DFT results

## CsB3H8 (Cmc21)
DFT (r2SCAN) results
density: 2.04 g/cm³
energy above competing phases: 48 meV/atom
cohesive energy: 3.44 eV/atom

## tetragonal B2 Ga1 P3 (I-4m2, #119)
PET-MAD-S 1.6 (machine-learned potential) results
bulk modulus: 135 GPa

## rhombohedral Sn1 Te1 (R3m, #160)
DFT (r2SCAN) results
calculated band gap: 0.33 eV
lab value: Sn1 Te1 (NaCl type, Fm-3m): band gap = 0.18 eV (at L)

## hexagonal Cu1 Pt1 (P63/mmc, #194)
SCAN results
formation energy: 0.30 eV per atom

## tetragonal Cs1 Pt4 Si4 (I4/m, #87)
r2SCAN+rVV10 results
share of sunlight that a flat surface absorbs: 61 %
plasmonic quality −ε1/ε2 at 633 nm: 0.00
reflectance at 633 nm: 41 %
transmittance of daylight through a film 10 nm thick: 31 %
contrast of the reflectance between polarisations at 633 nm: 7 points

## ScGaN2 (P3m1), on the lattice of ScInN2
PBE0 results
calculated band gap: 3.14 eV

## antifluorite Rb2S (Fm-3m), at 2 GPa
r2SCAN+rVV10 results
electron effective mass: 0.35 electron masses

## Li3MnFe4O8 (P1)
r2SCAN+U results
largest atomic moment: 3.87 μB
magnetisation: 0.25 T
lead of parallel spins over the best other order: -199 meV per magnetic atom

## rhombohedral B4 Os5 Re2 (R-3m, #166)
DFT (r2SCAN) results
calculated band gap: 0.00 eV

## triclinic Li1 Mo1 O2 (P-1, #2)
DFT (r2SCAN) results
density: 6.09 g/cm³
energy above competing phases: -32 meV/atom
cohesive energy: 5.33 eV/atom

## orthorhombic Ag1 Ba1 Gd1 Te3 (Cmcm, #63)
DFT-PBE results
formation energy: -1.29 eV per atom

## tetragonal Cs2 In2 Mg4 P3 (I4/mmm, #139), wavelength: 633, thickness: 10
DFT (r2SCAN) results
yellowness b*: 37
chroma C*: 43
share of sunlight that a flat surface absorbs: 51 %
share of daylight that a film 10 nm thick passes: 86 %
width of the hyperbolic range of photon energy: 1.89 eV